## LiAuO2 in Pmmm
r²SCAN results
cell volume per atom: 12.4 A^3/atom

## YOI in P4/nmm
r²SCAN results
highest Γ-point phonon frequency without LO–TO splitting: 511 1/cm
frequency of the most intense Raman mode in the 120–400 cm⁻¹ range: 360 1/cm
Raman scattering efficiency of the strongest peak in the 120–400 cm⁻¹ range: 59.3 10⁻⁹ per cm and steradian
combined scattering efficiency of all Raman peaks from 120 to 400 cm⁻¹ (longitudinal optical phonons omitted): 63.8 10⁻⁹ per cm and steradian
integrated intensity of the strongest Raman peak between 120 and 400 cm⁻¹ relative to the whole spectrum: 13 %

## cubic ordered Ca0.25Ba0.75 in Pm-3m
GGA-PBEsol results
lowest zone-center optical phonon frequency (negative if imaginary): 50.48 1/cm

## VRuRhZn in F-43m
r²SCAN results
total magnetic moment per atom: 0.00 μB per atom